According to r²SCAN, V5Cr4Ni (P4/mmm) has a V 3d contribution to N(E_F) in states per eV per V atom of 0.86, a Cr 3d contribution to N(E_F) in states per eV per Cr atom of 0.51 and a Ni 3d contribution to N(E_F) in states per eV per Ni atom of 0.51. According to r²SCAN, ordered Mg0.5Zn0.5Pt (Cmmm) has a Pt 5d contribution to N(E_F) in states per eV per Pt atom of 0.14 and a Zn 3d contribution to N(E_F) in states per eV per Zn atom of 0.008. According to r²SCAN, SrRhPdSnSb (P4/nmm) has a Sr 4d contribution to N(E_F) in states per eV per Sr atom of 0.56, a Rh 4d contribution to N(E_F) in states per eV per Rh atom of 0.67, a Pd 4d contribution to N(E_F) in states per eV per Pd atom of 0.44, a Sn 5s contribution to N(E_F) in states per eV per Sn atom of 0.043, a Sn 5p contribution to N(E_F) in states per eV per Sn atom of 0.54 and a Sb 5s contribution to N(E_F) in states per eV per Sb atom of 0.053. According to r2SCAN+rVV10, La3As2O (Pnma) has a La 5d contribution to N(E_F) in states per eV per La atom of 0.85, a La 4f contribution to N(E_F) in states per eV per La atom of 0.087, an As 4s contribution to N(E_F) in states per eV per As atom of 0.004, an As 4p contribution to N(E_F) in states per eV per As atom of 0.071 and an O 2p contribution to N(E_F) in states per eV per O atom of 0.060. At the r2SCAN+rVV10 level, Ba3Sr2Mg2Au4 (P-3m1) shows a Ba 5d contribution to N(E_F) in states per eV per Ba atom of 0.84, a Sr 4d contribution to N(E_F) in states per eV per Sr atom of 0.52 and an Au 5d contribution to N(E_F) in states per eV per Au atom of 0.031. At the r²SCAN level, La2SbS5 (Pbam) shows a La 5d contribution to N(E_F) in states per eV per La atom of 0.033, a La 4f contribution to N(E_F) in states per eV per La atom of 0.034, a Sb 5s contribution to N(E_F) in states per eV per Sb atom of 0.32, a Sb 5p contribution to N(E_F) in states per eV per Sb atom of 0.015 and a S 3p contribution to N(E_F) in states per eV per S atom of 0.20. At the r²SCAN level, Au3Sn2Bi (P2_1/m) shows an Au 5d contribution to N(E_F) in states per eV per Au atom of 0.10, a Sn 5s contribution to N(E_F) in states per eV per Sn atom of 0.089, a Sn 5p contribution to N(E_F) in states per eV per Sn atom of 0.50, a Bi 6s contribution to N(E_F) in states per eV per Bi atom of 0.020 and a Bi 6p contribution to N(E_F) in states per eV per Bi atom of 0.70. According to r²SCAN, Pd2PtBi (Pmma) has a Pd 4d contribution to N(E_F) in states per eV per Pd atom of 0.27, a Pt 5d contribution to N(E_F) in states per eV per Pt atom of 0.38, a Bi 6s contribution to N(E_F) in states per eV per Bi atom of 0.12 and a Bi 6p contribution to N(E_F) in states per eV per Bi atom of 0.27. According to r²SCAN, BaRh2B2 (I4/mmm) has a Ba 5d contribution to N(E_F) in states per eV per Ba atom of 0.30, a Rh 4d contribution to N(E_F) in states per eV per Rh atom of 0.18 and a B 2p contribution to N(E_F) in states per eV per B atom of 0.18. According to r2SCAN+rVV10, Ni3CoTe8 (C2/m) has a Ni 3d contribution to N(E_F) in states per eV per Ni atom of 0.44, a Co 3d contribution to N(E_F) in states per eV per Co atom of 0.42, a Te 5s contribution to N(E_F) in states per eV per Te atom of 0.022 and a Te 5p contribution to N(E_F) in states per eV per Te atom of 0.38. According to r²SCAN, CaMg2Zn2Ga2 (R-3m) has a Ca 3d contribution to N(E_F) in states per eV per Ca atom of 0.41, a Zn 3d contribution to N(E_F) in states per eV per Zn atom of 0.008, a Ga 4s contribution to N(E_F) in states per eV per Ga atom of 0.011 and a Ga 4p contribution to N(E_F) in states per eV per Ga atom of 0.29. According to r²SCAN, CeFeSiN (P4/nmm) has a Ce 5d contribution to N(E_F) in states per eV per Ce atom of 0.29, a Ce 4f contribution to N(E_F) in states per eV per Ce atom of 1.96, a Fe 3d contribution to N(E_F) in states per eV per Fe atom of 0.35, a Si 3p contribution to N(E_F) in states per eV per Si atom of 0.17 and a N 2p contribution to N(E_F) in states per eV per N atom of 0.036. According to r²SCAN, NiRuIr (Ama2) has a Ni 3d contribution to N(E_F) in states per eV per Ni atom of 1.24, a Ru 4d contribution to N(E_F) in states per eV per Ru atom of 1.27 and an Ir 5d contribution to N(E_F) in states per eV per Ir atom of 0.97. At the r²SCAN level, Ni4Cu5 (I4/mmm) shows a Ni 3d contribution to N(E_F) in states per eV per Ni atom of 0.87 and a Cu 3d contribution to N(E_F) in states per eV per Cu atom of 0.15. According to r²SCAN, PtSn4-type IrSn4 has an Ir 5d contribution to N(E_F) in states per eV per Ir atom of 0.19, a Sn 5s contribution to N(E_F) in states per eV per Sn atom of 0.057 and a Sn 5p contribution to N(E_F) in states per eV per Sn atom of 0.29. According to r²SCAN, Ag4Au3Ga2 (C2/m) has an Ag 4d contribution to N(E_F) in states per eV per Ag atom of 0.049, an Au 5d contribution to N(E_F) in states per eV per Au atom of 0.071, a Ga 4s contribution to N(E_F) in states per eV per Ga atom of 0.12 and a Ga 4p contribution to N(E_F) in states per eV per Ga atom of 0.42.